Calculated properties

Ba2CaIn2P4 (space group C2/m) was studied in r²SCAN+rVV10, where its square root of the a-axis mean-square displacement of Ba at 298 K equals 0.109 Å, its RMS atomic displacement (Ba, b axis, 298 K) equals 0.110 Å, its rms displacement of Ba along c at 298 K equals 0.108 Å, its square root of the a-axis mean-square displacement of Ca at 298 K equals 0.115 Å, its RMS atomic displacement (Ca, b axis, 298 K) equals 0.095 Å and its rms displacement of Ca along c at 298 K equals 0.100 Å.
Within r²SCAN+U, RbWO(P₂O₇) (space group P2₁/c) (calculated at 300 K) is found to have a frequency at 50% cumulative lattice thermal conductivity for 100 nm grains of 52 cm⁻¹ and a frequency at 90% cumulative lattice thermal conductivity for 100 nm grains of 364 cm⁻¹.
dimer-phase Cs₃Sb₂I₉ was studied in r²SCAN+rVV10, where its specific heat at constant volume at 298 K equals 0.194 kJ/(kg K).
Within r²SCAN, the (121) surface of Mg2Cu6Si3 (space group Ibam) (remark: perhaps lowered by a distortion) is found to have an E_surf of 0.74 J/m2.